DFT results

compound & space group & system & method & remark & result \\
\hline
W & Im-3m & - & r²SCAN & - & lightness (L*) 79; a* value -2; CIE 1976 b* coordinate 3; chroma in the CIE L*a*b* colour space 3 \\
FeMn3Pt12 & P4/mmm & - & r²SCAN & - & elastic shear modulus 93.0 GPa; modulus of elasticity in tension 246 GPa; Poisson ratio (ν) 0.32; volumetric mass density 17.9 g/cm3; hydrostatic bulk modulus 233 GPa; Ranganathan–Ostoja-Starzewski anisotropy index 0.41 \\
La2NP & P2/c & - & HSE & - & theoretical smallest direct gap 0.89 eV; theoretical electronic band gap E_g with SOC included 0.85 eV \\
SrCaSn6 & P-6m2 & - & r²SCAN & - & closest Sn–Sn contact distance 3.09 angstrom; Ca–Sn nearest-neighbor distance 3.45 angstrom; Sr–Sn nearest-neighbor distance 3.45 angstrom \\
CoInTeO6 & P312 & at 600 K & r2SCAN+U & - & lattice thermal conductivity (κ_l) along [100] 9.7 W/(m K); b-direction phonon thermal conductivity k_ph 9.7 W/(m K); lattice thermal conductivity along [001] 7.8 W/(m K) \\
monoclinic HfO2 & - & pair made of S incorporated on the O sublattice and C incorporated on the O sublattice & r²SCAN & C_O–S_O(+6) may not be converged; the host may rearrange around C_O(+6); C_O(+6) may not be converged; a level of C_O–S_O may be missing & E_bind (> 0 is attractive) for C_O[6+] + S_O[0] ⇌ (C_O–S_O)[6+] 1.64 eV \\
AlGaNP & Pmn2_1 & Mn incorporated on the Al sublattice, 12.5% Mn substitution & PBEsol+DMFT & - & largest persistent d-electron local moment in the paramagnet 4.073 Bohr magnetons; maximum instantaneous local moment of a d shell 4.192 Bohr magnetons \\
Al2BiLaO6 & Imm2 & at 600 kelvin & r²SCAN & - & median mean free path (MFP) of heat-conducting phonons 0.93 nm; median v_g of heat-carrying phonons 3.0 km/s; median lifetime of the phonons responsible for heat conduction 0.36 ps \\